Simulation summary

Al₄Ga₂Sr (Cmmm) by r2SCAN+SOC -> volume per atom 20 Å3/atom
I₇Na₃Np (Cm) by r2SCAN+rVV10 -> atomisation energy per atom 2.93 eV/atom, volumetric mass density 4.13 g cm⁻³, formation enthalpy with spin-orbit coupling -1.232 eV/atom
AsHf₄Ir₂Pd₂SbSn₂ (R3m) by MS2 -> volumetric mass density 12.04 g cm⁻³
Ir₂NiS₄ (Fd-3m) by r2SCAN meta-GGA -> d ln M/d ln V 6.88, bulk modulus (K) 96.4 GPa
VOF2 (P1) by r2SCAN+U -> energy above the convex hull 31 meV per atom, volumetric mass density 3.50 g cm⁻³; vs lab value: VOF2 (phase not stated): density = 3.396 g/cm³ (293 K, pycnometry)
AgBa₂Ge₃Mg₄ (P-4m2) by r2SCAN meta-GGA -> average interband contribution to Im(ε) in the 800–2500 nm range 17
Cd₇HgTe₈ (F-43m), Cd on the Hg site (Cd_Hg), Δμ at the growth limit of lowest defect ΔHf by r2SCAN+rVV10 with HSE06 band edges -> defect formation energy at mid-gap -0.02 eV
La₂O₉SiTi₂ (C2/m), electrons in the conduction band by r2SCAN + SOC -> thermopower S with 1e+18 carriers/cm³ at 600 K -717 μV K⁻¹, thermopower S with 1e+19 carriers/cm³ at 600 K -518 μV K⁻¹, thermopower S with 1e+20 carriers/cm³ at 600 K -318 μV K⁻¹, thermopower S with 1e+21 carriers/cm³ at 600 K -107 μV K⁻¹
Te₄TiZr (P2/m) by HSEsol -> calculated energy band gap 0.0 eV
tetragonal FLaO by HSE06 hybrid DFT -> calculated energy band gap 6.4 eV
FeFrMo₂O₈ (P-3) by r2SCAN+U -> conduction-band density-of-states effective mass 6.5 mₑ, NC (300 K) 4.1e+20 per cm³, CB1–CB2 separation within the CBM spin channel 0.06 eV, hole effective mass mp* 8.3 mₑ, hole density-of-states effective mass 9.3 mₑ, effective density of states for holes at T = 300 K 7.1e+20 per cm³
Pd₂Pt₈Sb (C2/m) by r2SCAN meta-GGA -> worst-axis resistivity scaling figure of merit ρ0 × λ 13.1 ×10⁻¹⁶ Ω m²
CrO₇Pa₂ (R-3m) by r2SCAN meta-GGA -> saturation magnetization 0.19 T, P(EF) 100 %
C₄H₁₀N₂O₁₀Zn (C2/c), (0 0 1) surface plane, terminated by 2 O over O, N and Zn, from the bulk band edges by r2SCAN+rVV10 -> E_vac − E_VBM 8.0 eV
Ti2SiWC4 (P3m1) by MACE-MPA-0 (machine-learned potential) -> formation energy from the elements 0.0 eV/atom
Cl₇Cs₃Nb (P4/mbm) by r2SCAN+rVV10 -> calculated energy band gap 0.4 eV
AgBa₂NpSe₅ (Cmc2₁) by r2SCAN+rVV10 -> absolute value of the spin moment μS at the Np site (SOC included) 2.58 μB
Ge₂HfSi₄Ti₃V₂ (Pmm2) by PET-OMat-S (machine-learned potential) -> formation energy from the elements -0.4 eV/atom
Ag₂GeS₂Te (Imm2) by HSE06 hybrid DFT -> calculated smallest direct gap 0.97 eV
HfMnO₆Sr₂ (Fm-3m) by r2SCAN+U -> splitting between the top valence band and the next same-spin band 0.00 eV
CaCu2In5 (Immm) by r2SCAN meta-GGA -> energy width ΔE of the hyperbolic window 0.00 eV, average interband contribution to Im(ε) in the 800–2500 nm range 51
Cs2Si2O3Se2 (P-43m), temperature: 300 by r2SCAN meta-GGA -> lattice thermal conductivity along the most conductive direction at 300 K (BTE, r2SCAN) 0.42 W/(m K), mean κ_lat at 300 K with no phonon–isotope scattering (r2SCAN phonon BTE) 0.43 W/(m K), τ_4ph⁻¹/τ_tot⁻¹ for heat-carrying modes (r2SCAN-BTE, T = 300 K) 27.0 %, thermal-conductivity-weighted median phonon mean free path at 300 K from r2SCAN BTE calculations 12.6 nm, r2SCAN-BTE κl ∥ a at 300 K 0.42 W/(m K), b-axis κl at T = 300 K obtained by solving the BTE with the r²SCAN functional 0.42 W/(m K)
BiO₄Re (Cmcm) by r2SCAN meta-GGA -> EFG Vzz (Bi) -38.1 ×10²¹ V/m², Bi-site field-gradient asymmetry parameter 0.16, size of the Bi NMR quadrupolar coupling CQ 389 MHz, highest ν_NQR(Bi) 64.6 MHz, EFG Vzz (Re) 5.23 ×10²¹ V/m², Re-site field-gradient asymmetry parameter 0.09
AlSi₇Ti₄ (I-4m2) by r2SCAN meta-GGA (remark: metallic, and in good metals electrons carry most of the heat) -> bulk-to-shear modulus ratio 1.18, longitudinal sound velocity vL 8.52 km s⁻¹, shear wave velocity 5.38 km s⁻¹, vm 5.92 km s⁻¹, Debye temperature θD 725 K, glass limit of κ_lat 1.8 W/(m K)
Rb2SrTa2O7 (I4/mmm) by r2SCAN shifted to the HSE06 gap -> ordinary refractive index at 589 nm 1.97, RI at 589 nm (along c) 2.02
hcp Er by OFR2 -> elastic stiffness c33 92.9 GPa, elastic stiffness c44 30.4 GPa, elastic stiffness c66 31.4 GPa; vs lab value: C33 = 84.45 GPa (hcp, 300 K), C44 = 27.53 GPa (hcp, 300 K)
Fe₃Mn₂O₂₄Sr₄Y₄Zr₃ (P2₁/c), (0 0 1) surface plane by r2SCAN meta-GGA -> E_vac − E_VBM 5.4 eV
PbPaCl6 (C2/m) by r2SCAN+rVV10 -> energy above the convex hull 54 meV per atom, atomisation energy per atom 4.16 eV/atom, volumetric mass density 4.33 g cm⁻³, formation enthalpy with spin-orbit coupling -1.888 eV/atom
CaYAuSe3 (Cmcm) by HSE06 hybrid DFT -> calculated energy band gap 1.9 eV
BaBr₈Pb₂Sr (Pmmm) by r2SCAN+rVV10 -> Ba 5p electron count per atom (filled states) 6.0, VBM-referenced center of mass of the occupied Ba 5p partial DOS -11.16 eV, Pb 6s electron count per atom (filled states) 2.0, VBM-referenced center of mass of the occupied Pb 6s partial DOS -6.42 eV, Pb 6p electron count per atom (filled states) 1.3, Br 4p electron count per atom (filled states) 5.6
V₃W₂ (I4/mmm) by AM05 -> DOS within ~0.2 eV of EF 1.049 states/eV per atom
Sc2C (Cmcm) by r2SCAN meta-GGA -> volume-specific absorption cross-section σ_abs/V of a small sphere in H₂O (400–700 nm) 18 μm²/μm³, volume-specific absorption cross-section σ_abs/V of a small sphere in H₂O (700–1350 nm) 5.9 μm²/μm³